C₁₄H₁₆N₂S₂ (No. 14); r²SCAN+rVV10; cell volume V (Z = 2): 637.8 Å³
hafnium nitride (Hf₅N₂) (No. 15); r2SCAN meta-GGA; cell volume V: 461.2 Å³; number of formula units Z: 4; volume per atom: 16.47 Å³
Bi2SnTe4 (R-3m); r²SCAN+rVV10; cell volume V (hexagonal axes, 21 atoms): 715.9 Å³
Al₁₆Si₈TeSe₇ (No. 82); r²SCANh; cell volume V: 1516 Å³; number of atoms in the cell: 64
Rh2Al2Si (P-3m1); r2SCAN meta-GGA; cell volume V: 73.87 Å³; number of atoms in the cell: 5
H₄B₂O₄ (No. 14); DFT-LDA; cell volume V: 316.0 Å³; number of atoms in the cell: 40; volume per atom: 7.900 Å³
monoclinic KO3Cl (P21/m); r2SCAN meta-GGA; cell volume V (Z = 2): 168.7 Å³
InBi₃SSeTe₄ (No. 8); DFT-LDA; cell volume V (20 atoms): 594.9 Å³; volume per atom: 29.75 Å³